Calculated properties

With r2SCAN, we obtain for CoVAs [Pnma] a mean spins with what they induce (V) of 1.85 μB and a mean spins with what they induce (Co) of 0.24 μB. With r2SCAN, we obtain for RhFeLaSi2 [I-4m2] a mean spins with what they induce (Fe) of 1.58 μB. With r²SCAN+U, we obtain for maricite NiNaPO4 a mean spins with what they induce (Ni) of 2 μB. Calculations on Al2CuCl8 [P2_1/c] with r²SCAN+U+rVV10 yield a mean spins with what they induce (Cu) of 1 μB. Calculations on MgMnB2O5 [P-1] with r²SCAN+U yield a mean spins with what they induce (Mn) of 5 μB. With r²SCAN+U, we obtain for Cr2Sr2RbF11 [I4/mmm] a mean spins with what they induce (Cr) of 3 μB. With r2SCAN, we obtain for Al4RhFe2 [P2/m] a mean spins with what they induce (Fe) of 1.81 μB. Calculations on CoTlF5 [C2/c] with r²SCAN+U yield a mean spins with what they induce (Co) of 3 μB. With r2SCAN, we obtain for IrNi2Sr [R3m] a mean spins with what they induce (Ir) of 0.54 μB. With r2SCAN, we obtain for Al2VHf [P4/mmm] a mean spins with what they induce (V) of 1.38 μB. With r²SCAN+U, we obtain for TcFeF6 [P-1] a mean spins with what they induce (Fe) of 4 μB and a mean spins with what they induce (Tc) of 3 μB. With r²SCAN+rVV10, we obtain for C4H13N3NiO6V2 [P-1] a mean spins with what they induce (Ni) of 2 μB. With r²SCAN+rVV10, we obtain for OsCs2Cl5F [I4mm] a mean spins with what they induce (Os) of 2 μB. Calculations on Ti2Sc2Ge2C [I4/mmm] with r2SCAN yield a mean spins with what they induce (Ti) of 0.84 μB. Calculations on TaMnSr2O6 [P2_1/c] with r²SCAN+U yield a mean spins with what they induce (Mn) of 4 μB. Calculations on Na2VBr4 [Cmmm] with r²SCAN+U+rVV10 yield a mean spins with what they induce (V) of 3 μB.